Calculated properties

| formula | symmetry | theory | remark | result |
|---|---|---|---|---|
| YGaAl2O6 | Pm | SevenNet-0 (machine-learned potential) | - | cell volume (Z = 2) 234.3 Å³ |
| PrLu8Y7O32 | #8 | r2SCAN meta-GGA | - | cell volume (96 atoms) 1212 Å³ |
| Co5Ru3 | P-6m2 | PET-OMat-S (machine-learned potential) | - | cell volume (8 atoms) 97.86 Å³ |
| InScPt2Te5 | #156 | r2SCAN+rVV10 | - | cell volume 243.7 Å³; number of atoms in the cell 9; volume per atom 27.08 Å³ |
| SrSiO2Se | Cm | r2SCAN+rVV10 | - | cell volume (Z = 6) 612.0 Å³ |
| AgCo | #194 | EAM (force field) | - | cell volume (Z = 2) 57.11 Å³; volume per atom 14.28 Å³ |
| Ca13Cd4O17 | P4/mmm | LAK | - | cell volume 498.1 Å³; number of formula units Z 1 |
| TiNa2S3 | #12 | HSE06 hybrid DFT | - | cell volume (24 atoms) 468.2 Å³; volume per atom 19.51 Å³ |
| hafnium monosilicide | #194 | MACE-MPA-0 (machine-learned potential) | doubtful: it relaxed to a cell whose proportions differ from the given one's by over 8% | cell volume (4 atoms) 77.61 Å³; volume per atom 19.40 Å³ |
| rock-salt BaSe | Fm-3m | PBEsol+D3(BJ) | - | cell volume (8 atoms) 273.5 Å³ |
| ZnMgSe2 | #26 | r2SCAN meta-GGA | - | cell volume 195.7 Å³; number of formula units Z 2 |
| GaPdEr | #62 | r2SCAN meta-GGA | - | cell volume 228.2 Å³; number of formula units Z 4; volume per atom 19.02 Å³ |
| RuCo47Si23B | #6 | r2SCAN meta-GGA | - | cell volume (72 atoms) 753.1 Å³ |
| Sn2AgScO6 | #121 | PET-OMat-S (machine-learned potential) | - | cell volume (20 atoms) 250.8 Å³ |
| In4SbAs3 | #215 | GFN1-xTB (tight binding) | - | cell volume 237.9 Å³; number of formula units Z 1; volume per atom 29.73 Å³ |
| α-beryllium dichloride | - | MACE-MPA-0+D3(BJ) (machine-learned potential) | - | cell volume 271.1 Å³; number of formula units Z 4 |
| Sr3Hf2O7 | Ccce | r2SCAN+rVV10 | - | cell volume (Z = 4) 692.2 Å³ |
| AlIn8Sc7Se16 | #12 | HSEsol | - | cell volume 1565 Å³; number of formula units Z 2 |
| Zn4Rh3 | #139 | r2SCAN meta-GGA | - | cell volume (14 atoms) 186.9 Å³ |
| TlPb2NpO8 | Cmmm | r2SCAN meta-GGA | - | cell volume (Z = 2) 353.8 Å³ |
| HfMnIr2 | Pmmm | r2SCAN meta-GGA | - | cell volume 62.96 Å³; number of formula units Z 1 |
| Li2H6PtO6 | #147 | MACE-MPA-0+D3(BJ) (machine-learned potential) | - | cell volume (15 atoms) 111.6 Å³; volume per atom 7.437 Å³ |
| gamma-trigermanium tetranitride | #227 | PET-OMat-S+D3(BJ) (machine-learned potential) | - | cell volume (Z = 8) 561.4 Å³; volume per atom 10.03 Å³ |
| TiZr | #59 | r2SCAN meta-GGA | - | cell volume 82.32 Å³; number of formula units Z 2 |